Calculated properties

| crystal | symmetry | method | result |
|---|---|---|---|
| Ni2Ga2O5 | P21/m | r2SCAN+U | conventional cell volume 714.2 Å³; number of formula units Z 8 |
| HgZnTe2 | P-4m2 | LDA | conventional cell volume 120.8 Å³; number of formula units Z 1; volume per atom 30.19 Å³ |
| rhombohedral GdNa3I3Cl3 | R3 | r2SCAN+rVV10 | conventional cell volume (hexagonal axes) 942.0 Å³; number of formula units Z 3 |
| rhombohedral GaAlIn2O6 | R3 | GGA-PBE | conventional cell volume (hexagonal axes) 333.4 Å³; number of formula units Z 3; volume per atom 11.11 Å³ |
| rhombohedral Mn17Lu2C3 | R-3m | GGA-PBE | conventional cell volume (hexagonal axes, 66 atoms) 780.1 Å³ |
| monoclinic Ta2Ba5O10 | Cm | r²SCAN | conventional cell volume (34 atoms) 556.6 Å³ |
| Y4ON3 | Pm-3m | r2SCAN+rVV10 | conventional cell volume (8 atoms) 114.2 Å³ |
| tetragonal Zn3CoMnBe3 | P-4m2 | MACE-MPA-0 (machine-learned potential) | conventional cell volume (Z = 1) 88.60 Å³; volume per atom 11.07 Å³ |
| Sc3GaInN5 | Fmm2 | GGA-PBEsol | conventional cell volume 448.9 Å³; number of formula units Z 4 |
| triclinic Al5Zn2Zr | P-1 | HSE | conventional cell volume 136.7 Å³; number of atoms in the cell 8; volume per atom 17.08 Å³ |
| Ni3ZnAl2 | P4/mmm | r²SCAN | conventional cell volume 70.08 Å³; number of formula units Z 1; volume per atom 11.68 Å³ |
| orthorhombic Al2Ba3Si2 | Immm | GGA-PBE | conventional cell volume 441.1 Å³; number of formula units Z 2 |
| monoclinic Pt5Pd | C2/m | GGA-PBEsol | conventional cell volume 179.2 Å³; number of atoms in the cell 12; volume per atom 14.93 Å³ |
| In4Al2NAs5 | P3m1 | PET-OMat-S+D3(BJ) (machine-learned potential) | conventional cell volume 290.8 Å³; number of atoms in the cell 12 |
| CsIOF4 | Pnma | r2SCAN+rVV10 | conventional cell volume (Z = 4) 542.6 Å³ |
| orthorhombic Zn4AuNi3Sr2 | Amm2 | r²SCAN | conventional cell volume 367.3 Å³; number of atoms in the cell 20 |